| Formula | Symmetry | System | Method | Remark | Result |
|---|---|---|---|---|---|
| BaIn$_{2}$Te$_{2}$S$_{2}$ | Cccm, #66 | for T = 600 K | r2SCAN+rVV10 | - | lattice thermal conductivity (k$_{L}$) 0.71 W/m-K; isotope-pure lattice thermal conductivity (LTC) 0.71 W/m-K; lattice thermal conductivity κ$_{L}$ for 100 nm grains 0.61 W/m-K; lattice thermal diffusivity (D$_{lat}$) 0.58 mm²/s; C$_{V}$ per unit volume 1.23 MJ/(m³ K); C$_{v}$-weighted anharmonic phonon linewidth as % of frequency 6.7 |
| Sr$_{3}$IrZn | Pmmn, #59 | - | DFT (r2SCAN) | - | imaginary part of the interband dielectric function at 0.5 eV 31; imaginary part of the interband dielectric function at 0.75 eV 21; imaginary part of the interband dielectric function at 1 eV 23; imaginary part of the interband dielectric function at 1.25 eV 17; imaginary part of the interband dielectric function at 1.5 eV 12; imaginary part of the interband dielectric function at 2 eV 11 |
| zircon (ZrSiO$_{4}$) | - | yttrium substitutional on zirconium next to a phosphorus substitutional on silicon (Y$_\text{Zr}$–P$_\text{Si}$) | hybrid DFT (HSE06) | some electrons of P_Si(-3) may be the host's own | binding energy (Fermi level at the host's own trapped electron's level, > 0 is attractive) -0.32 eV |
| gallium telluride | R3m, #160 | conduction-band electrons | r2SCAN+SOC | The undoped crystal's own electrons and holes change the coefficient by 10 μV/K or more up to 10¹⁸ per cm³ at 600 K and up to 10¹⁹ at 900 K, and the second set's often at heavier doping and lower temperature too. Those values hang on the gap, and on giving electrons and holes the same relaxation time. r2SCAN usually makes a gap too narrow. HSE06 gives these bands a gap of 0.87 eV | S (600 K, doping 1e+18 cm⁻³) -507 μV/K; S (600 K, doping 1e+19 cm⁻³) -333 μV/K; S (600 K, doping 1e+20 cm⁻³) -153 μV/K; S (600 K, doping 1e+21 cm⁻³) -57 μV/K |